First-principles data

[r2SCAN with HSE06 band edges] Al5Y3O12 garnet, Y_{Al}, Wyck. 16a, frac. coords. 0 0 0, most defect-favoring growth limit: formation energy (EF = Eg/2) = 1.11 eV
[r2SCAN with HSE06 band edges] CdMg5S6 (C2/m), V_{Cd}, growth conditions giving the lowest defect formation energy (remark: further charges may be stable): formation energy (EF = Eg/2) = 0.11 eV
[r2SCAN with HSE06 band edges] 3R-AlCuO2, V_{Al}, growth conditions giving the lowest defect formation energy (remark: further charges may be stable): formation energy (EF = Eg/2) = 1.68 eV
[r2SCAN with HSE06 band edges] In3Ru (P4_2/mnm), Sn_{In}, 8j site at (0.34, 0.34, 0.26), most favorable growth conditions for the defect: formation energy (EF = Eg/2) = -0.05 eV